Simulation summary

Compound & Symmetry & System & Theory & Result \\
\hline
BaBF5 & Pmn21 & +1% biaxial strain in the (001) plane & HSE06+BSE & lowest direct exciton binding energy 2.068 eV; lowest bright exciton energy 7.764 eV; n(589 nm) with excitonic effects 1.510 \\
tetragonal CHN & I4mm & - & HSE06+BSE & lowest direct exciton binding energy 4.712 eV; lowest bright exciton energy 5.002 eV; n(589 nm) with excitonic effects 1.597 \\
NOBrF$_{4}$ & I4cm & at 3 gigapascals & HSE06+BSE & lowest direct exciton binding energy 1.131 eV; lowest bright exciton energy 2.145 eV \\
C$_{2}$N$_{2}$Se & Cmce & - & HSE06+BSE & lowest direct exciton binding energy 2.066 eV; n(589 nm) with excitonic effects 1.851 \\
SrSiTeO$_{6}$ & P$\bar{6}$c2 & at the lattice parameters of BaSiTeO$_{6}$ & HSE06+BSE & lowest direct exciton binding energy 1.139 eV; n(589 nm) with excitonic effects 1.871 \\
YClBr$_{2}$ & C2/m & - & HSE06+BSE & lowest direct exciton binding energy 1.397 eV; lowest bright exciton energy 4.078 eV; n(589 nm) with excitonic effects 1.925 \\
BaMnCO3F2 & P63/m & spins alternating (0001) planes & HSE06+BSE & lowest direct exciton binding energy 1.225 eV; n(589 nm) with excitonic effects 1.662 \\
Ag3SO4F & P-43m & at 16 GPa & HSE06+BSE & lowest direct exciton binding energy 0.702 eV; n(589 nm) with excitonic effects 1.912 \\
Ca2MoSeO8 & I-4 & +3.6% shear strain between [110] and [001] & HSE06+BSE & lowest direct exciton binding energy 2.034 eV; lowest bright exciton energy 4.828 eV; n(589 nm) with excitonic effects 1.979 \\
ScGaCl6 & C2 & - & HSE06+BSE & lowest direct exciton binding energy 1.406 eV; lowest bright exciton energy 3.583 eV; photon energy at which the absorption coefficient reaches 10 μm⁻¹ 3.474 eV; R at 589 nm 10.98 %; index of refraction at 589 nm 1.991 \\
ScNbO4 & C2/m & on the lattice of AlNbO4 & HSE06+BSE & lowest direct exciton binding energy 0.802 eV; lowest bright exciton energy 4.817 eV; n(589 nm) with excitonic effects 2.202 \\
CaBi2TiO6 & R3 & at 6 GPa & HSE06+BSE & lowest direct exciton binding energy 0.400 eV; lowest bright exciton energy 3.672 eV; n(589 nm) with excitonic effects 2.737 \\